With DFT (r2SCAN), we obtain for SrMg3Cu (space group Pm-3m) a formation energy relative to the convex hull of 99 meV atom⁻¹, a cohesive energy per atom of 2.18 eV atom⁻¹, an electronic density of states at the Fermi level N(E_F) of 0.46 per eV per atom, a band-structure Sommerfeld coefficient γ_band of 5.35 mJ/(mol K²) and a crystal density of 2.89 g/cm^3. With DFT (r2SCAN), we obtain for Ba6NiPd (space group P-31c) a formation energy relative to the convex hull of 38 meV atom⁻¹, a cohesive energy per atom of 2.77 eV atom⁻¹, an electronic density of states at the Fermi level N(E_F) of 0.63 per eV per atom, a band-structure Sommerfeld coefficient γ_band of 11.84 mJ/(mol K²) and a crystal density of 4.16 g/cm^3. With DFT (r2SCAN), we obtain for Cu2PSe4 (space group I-42m) a formation energy relative to the convex hull of 0.0 meV atom⁻¹, a cohesive energy per atom of 3.22 eV atom⁻¹, an electronic density of states at the Fermi level N(E_F) of 0.97 per eV per atom, a band-structure Sommerfeld coefficient γ_band of 16.03 mJ/(mol K²) and a crystal density of 4.99 g/cm^3. Calculations on CCoCrSi2Y2 (space group #8) with DFT (r2SCAN) yield a formation energy relative to the convex hull of 11 meV atom⁻¹, a cohesive energy per atom of 5.40 eV atom⁻¹, an electronic density of states at the Fermi level N(E_F) of 0.40 per eV per atom, a band-structure Sommerfeld coefficient γ_band of 6.51 mJ/(mol K²) and a crystal density of 5.35 g/cm^3.